{"compound": "GdInO3", "space_group": "P63cm", "method": "DFT-r2SCAN", "net magnetic moment [μB/formula unit]": 2.33}
{"compound": "Fe4SbB3O10", "space_group": "Cm", "method": "DFT-r2SCAN", "net magnetic moment [μB/formula unit]": 0.00}
{"compound": "rhombohedral rubidium hexafluororuthenate(V)", "space_group": "R-3m", "method": "DFT-r2SCAN", "remark": "other calculations of this phase find no net moment", "net magnetic moment [μB/formula unit]": 3.00}
{"compound": "rhombohedral Na8OF3", "space_group": "R-3m", "method": "r2SCAN+rVV10", "net magnetic moment [μB/formula unit]": 0.00}
{"compound": "rhombohedral Cs4Ce3USe8", "space_group": "R-3m", "method": "r2SCAN+rVV10", "net magnetic moment [μB/formula unit]": 6.00}
{"compound": "monoclinic BaAl2RuO6", "space_group": "P21/m", "method": "DFT-PBEsol", "remark": "another spin order may be lower", "net magnetic moment [μB/formula unit]": 2.00}
{"compound": "trigonal Pt2B", "space_group": "P-3m1", "method": "r2SCAN+D4", "net magnetic moment [μB/formula unit]": 0.00}
{"compound": "rhombohedral LiInTe", "space_group": "R-3m", "method": "r2SCAN+rVV10", "net magnetic moment [μB/formula unit]": 0.00}
{"compound": "rhombohedral GdCrF6", "space_group": "R-3", "method": "r2SCAN+U", "net magnetic moment [μB/formula unit]": 4.0}
{"compound": "monoclinic Ta2NbSe2S4", "space_group": "Cm", "method": "r2SCAN+rVV10", "net magnetic moment [μB/formula unit]": 0.00}
{"compound": "CrAu5As", "space_group": "P4/mmm", "method": "DFT-r2SCAN", "remark": "not the ground state", "net magnetic moment [μB/formula unit]": 4.30}
{"compound": "triclinic NaSr2Au4", "space_group": "P-1", "method": "DFT-r2SCAN", "net magnetic moment [μB/formula unit]": 0.00}
{"compound": "tetragonal Sc4HfN5", "space_group": "I4/m", "method": "DFT-r2SCAN", "net magnetic moment [μB/formula unit]": 0.00}
{"compound": "cubic HfPdCoGa", "space_group": "F-43m", "method": "DFT-r2SCAN", "remark": "other calculations of this phase find no net moment", "net magnetic moment [μB/formula unit]": 1.78}
{"compound": "Ge(SeO4)2", "space_group": "P-3", "method": "r2SCAN+rVV10", "net magnetic moment [μB/formula unit]": 0.00}
{"compound": "rhombohedral CdCuGeSiO6", "space_group": "R3", "method": "DFT-PBEsol", "remark": "another spin order may be lower", "net magnetic moment [μB/formula unit]": 1.0}